Computed values

| compound | symmetry | functional | result |
|---|---|---|---|
| monoclinic Li₅Mg₅Ga₂ | #12 | r2SCAN meta-GGA | unit cell volume (Z = 2) 448.8 Å³ |
| trigonal NbSiC₂ | #156 | DFT (PBE) | unit cell volume 49.68 Å³; number of formula units Z 1 |
| hexagonal lutetium monoselenide (LuSe) | #194 | PET-OMAD-S (machine-learned potential) | unit cell volume 87.61 Å³; number of formula units Z 2 |
| tetragonal Ba₃ZrTi₂O₉ | #123 | MACE-MPA-0 (machine-learned potential) | unit cell volume (Z = 1) 208.8 Å³ |
| cubic ZrCo₂Al | #221 | DFT (PBEsol) | unit cell volume (16 atoms) 216.7 Å³; volume per atom 13.54 Å³ |
| BaRu2 | P6/mmm | PET-OMat-S (machine-learned potential) | unit cell volume (Z = 1) 78.22 Å³; volume per atom 26.07 Å³ |
| BaCaTi2O6 | P4/mmm | rigid-ion Morse (force field) | unit cell volume 121.1 Å³; number of formula units Z 1 |
| cubic CdH₂ | #225 | PET-OMat-S (machine-learned potential) | unit cell volume 131.9 Å³; number of atoms in the cell 12 |
| HfSnS3Se | Pm | HSE06+D3(BJ) | unit cell volume 133.0 Å³; number of atoms in the cell 6 |
| orthorhombic NaAs | #19 | HSE06 hybrid DFT | unit cell volume 389.1 Å³; number of atoms in the cell 16 |
| 3R-molybdenum diselenide | - | r2SCAN+rVV10 | unit cell volume (hexagonal axes, 9 atoms) 185.8 Å³ |
| monoclinic CdBr | #12 | HSE06 hybrid DFT | unit cell volume 292.2 Å³; number of atoms in the cell 8; volume per atom 36.52 Å³ |
| HfZr2NbO8 | I4/mmm | r2SCAN meta-GGA | unit cell volume (24 atoms) 257.6 Å³; volume per atom 10.73 Å³ |
| tetragonal PtSnO | #131 | r2SCAN+rVV10 | unit cell volume 191.0 Å³; number of atoms in the cell 12 |
| LiPd2Zn | Fm-3m | PW91 | unit cell volume (Z = 4) 220.6 Å³ |
| CdI2-type GeI2 | P-3m1 | optB88-vdW | unit cell volume 109.1 Å³; number of atoms in the cell 3 |